| Formula | Space group | Case | Method | Remark | Result |
|---|---|---|---|---|---|
| monoclinic ZrO2 | - | zirconium vacancy | HSE06 | the host may rearrange around v_Zr(0); v_Zr can rearrange into a lower defect | μ_spin(q = 0) 0 μ_B |
| cubic Y2O3 | - | germanium incorporated on the yttrium sublattice paired with nitrogen incorporated on the oxygen sublattice | HSE06 | - | μ_spin(q = +4) 0 μ_B; μ_spin(q = +3) 1 μ_B; μ_spin(q = +1) 1 μ_B; μ_spin(q = 0) 0 μ_B; μ_spin(q = -2) 0 μ_B |
| zinc-blende GaAs | - | gallium-on-arsenic antisite paired with sulfur incorporated on the arsenic sublattice | HSE06 | another spin is within 0.1 eV | μ_spin(q = +1) 2 μ_B |
| CuAu-I ordered In0.5Ga0.5As | - | silicon incorporated on the gallium sublattice paired with tin incorporated on the indium sublattice, an ordered alloy | HSE06 | - | μ_spin(q = +2) 0 μ_B |
| theta-Al2O3 | C2/m | F on O's site next to Mg on Al's site | HSE06 | - | μ_spin(q = +1) 1 μ_B; μ_spin(q = 0) 0 μ_B; μ_spin(q = -2) 0 μ_B |
| wurtzite GaN | P63mc | aluminum incorporated on the gallium sublattice paired with fluorine at an interstitial site | HSE06 | Al_Ga–F_i can rearrange into a lower defect | μ_spin(q = +1) 0 μ_B; μ_spin(q = -1) 0 μ_B |
| hafnon (HfSiO4) | - | aluminum incorporated on the silicon sublattice paired with nitrogen incorporated on the oxygen sublattice | HSE06 | Al_Si–N_O(+4) has rearranged away from the named sites | μ_spin(q = +4) 0 μ_B |
| β-Ga2O3 | - | aluminum incorporated on the gallium sublattice paired with sulfur incorporated on the oxygen sublattice | HSE06 | the host may rearrange around Al_Ga–S_O(+4) | μ_spin(q = +4) 0 μ_B |